First-principles data

Sb2V4O11 (space group C2/m) was studied in r2SCAN (remark: another spin order may be lower), where its total magnetic moment per formula unit equals 3.99 μB.
Within HSE06, Al2VO4(PO4) (space group C2) is found to have a magnetic moment of 0.00 μB/formula unit.
InSnCrF6 (space group P3) was studied in HSE06 (remark: another spin order may be lower), where its net moment equals 3.00 μB/formula unit.
Pt4Co4Ga (space group I4/mmm) was studied in LDA, where its magnetic moment equals 7.41 μB/formula unit.
Nb2In5 (space group P4/mbm) was studied in r2SCAN, where its magnetic moment equals 0.00 μB per formula unit.
Within r²SCAN+U+rVV10, Gd2CuO4 (space group I4/mmm) is found to have a magnetic moment per formula unit of 0.00 μB.
WNiCu2 (space group Pmc2_1) was studied in r2SCAN, where its net moment equals 0.00 μB/formula unit.
KBa4Bi3O (space group I4/mcm) was studied in r2SCAN, where its net magnetic moment equals 0.00 μB/formula unit.
KHfTiN3 (space group I4mm) was studied in r2SCAN, where its magnetic moment equals 0.00 μB per formula unit.
Within r2SCAN, CrB2 (space group R-3m) is found to have a net moment per formula unit of 0.00 μB.
Within PBE+U, Cd2MnB2O6 (space group P-1) is found to have a net magnetic moment per f.u. of 0.00 μ_B.
Within r2SCAN, K2Hf4Cr2O13 (space group C2/m) (remark: another spin order may be lower) is found to have a net moment per formula unit of 4.01 μB.
Within PBE, beta-pyrochlore KOs2O6 is found to have a magnetic moment per formula unit of 0.00 μB.
Ta2Mo2C3 (space group C2/m) was studied in r2SCAN, where its magnetic moment per formula unit equals 0.00 μB.
A-site-ordered perovskite BaLaCo2O6 (space group P4/mmm) was studied in HSE06 (remark: doubtful), where its net magnetic moment equals 7.0 μB/formula unit.
Within HSE06+D3, Sn5S6 (space group C2/m) is found to have a net moment of 0.00 μB/formula unit.
Y4Cu3Ge5 (space group P-6m2) was studied in r2SCAN, where its total magnetic moment per formula unit equals 0.00 μB.
Within r²SCAN+rVV10, MgRu3Sb3 (space group Cm) is found to have a total spin moment of 0.00 μB/formula unit.
Within r2SCAN, Ag2SiTe3 (space group Cc) is found to have a total magnetic moment of 0.00 μB/formula unit.
CaFeRh2B2 (space group Cmmm) was studied in PBE, where its magnetic moment equals 0.00 μB/formula unit.
Within r2SCAN, ThTc2Si2 (space group I4/mmm) is found to have a net magnetic moment of 0.00 μB per formula unit.
Within r²SCAN+rVV10, NbTeSe (space group P2_1/m) (remark: the magnetic order is undecided) is found to have a total magnetic moment of 0.00 μB per formula unit.
Within r2SCAN, Ce2Rh3Bi5 (space group Cmc2_1) is found to have a magnetic moment of 0.17 μB per formula unit.
Within r²SCAN+U+rVV10, CsMoH2Br8 (space group P-1) is found to have a magnetic moment of 1.00 μB per formula unit.